First-principles data

- calcium iridium germanide (CaIr<sub>4</sub>Ge<sub>6</sub>) in I-42m, tetragonal: r²SCAN reflectance (450 nm) 49 %, reflectance (550 nm) 45 %, reflectance (633 nm) 41 %, reflectance (650 nm) 40 %
- Mg-Au-Ga compound Mg<sub>5</sub>AuGa<sub>4</sub> in P4/mmm, tetragonal: r²SCAN reflectance (450 nm) 69 %, reflectance (550 nm) 86 %, reflectance (633 nm) 92 %, reflectance (650 nm) 93 %